DFT results

Calculations on BeB2C2 (010) [Pmmn, No. 59] (outermost layer Be, subsurface B4C4) with r2SCAN yield an out-of-plane displacement of outer beryllium atoms (positive away from the slab centre) of -0.25 angstrom.
With r2SCAN, we obtain for MnCoAl2 (100) [P4/mmm, No. 123] (outermost layer half a layer of Al, subsurface MnCo) an out-of-plane displacement of outer aluminum atoms (positive away from the slab centre) of -0.02 angstrom.